DFT results

Task: estimate the GGA-PBEsol result for InAlO3 [R3m].
Answer: volume of the unit cell (hexagonal axes) 163.3 Å³ and number of atoms in the cell 15

Task: estimate the r2SCAN+rVV10 result for Hf1 N3 Sn1 Y1 [No. 11].
Answer: volume of the unit cell (12 atoms) 191.4 Å³

Q: What does GGA-PBEsol give for Co5 Cr1 [No. 65] (remark: doubtful)?
A: The volume of the unit cell is 124.8 Å³ and the number of formula units Z is 2.

Q: What does GGA-PBEsol give for C11b Cr2Al [I4/mmm]?
A: The volume of the unit cell (6 atoms) is 73.23 Å³.

Task: estimate the r²SCAN result for TaMoCN [P3m1].
Answer: volume of the unit cell (Z = 2) 85.95 Å³ and volume per atom 10.74 Å³

Q: What does PET-OMat-S (machine-learned potential) give for Sc3Bi2 [R-3m]?
A: The volume of the unit cell (hexagonal axes, Z = 6) is 816.9 Å³ and the volume per atom is 27.23 Å³.

Task: estimate the GGA-PBEsol result for Cd1 Hg2 Te3 [No. 44].
Answer: volume of the unit cell 412.6 Å³ and number of formula units Z 2

Q: What does r2SCAN+rVV10 give for CuAlTe2 (copper aluminum telluride) [No. 115]?
A: The volume of the unit cell (Z = 1) is 108.0 Å³.

Task: estimate the r²SCAN result for InBF4 (indium(I) tetrafluoroborate) [No. 121].
Answer: volume of the unit cell 206.5 Å³ and number of formula units Z 2

Task: estimate the r2SCAN+rVV10 result for Pb2 Pt3 Se2 [No. 166].
Answer: volume of the unit cell (hexagonal axes) 462.6 Å³ and number of atoms in the cell 21

Q: What does GGA-PBEsol give for scheelite lutetium orthovanadate?
A: The volume of the unit cell (Z = 4) is 268.6 Å³.

Q: What does r²SCAN give for SrY3Pt8 [P3m1]?
A: The volume of the unit cell (Z = 1) is 228.5 Å³.

Task: estimate the r2SCAN+rVV10 result for Cd1 In2 P4 Sn1 [No. 121].
Answer: volume of the unit cell 405.4 Å³ and number of formula units Z 2

Q: What does PET-MAD-S 1.6 (machine-learned potential) give for S1 Sc2 Se2 [No. 12]?
A: The volume of the unit cell (Z = 4) is 463.1 Å³ and the volume per atom is 23.16 Å³.

Q: What does r²SCAN give for Cd2Ga2Sn3 [P-1]?
A: The volume of the unit cell is 170.2 Å³ and the number of atoms in the cell is 7.

Q: What does EAM (force field) give for NiAl (nickel monoaluminide) [No. 198]?
A: The volume of the unit cell is 114.0 Å³, the number of atoms in the cell is 8 and the volume per atom is 14.25 Å³.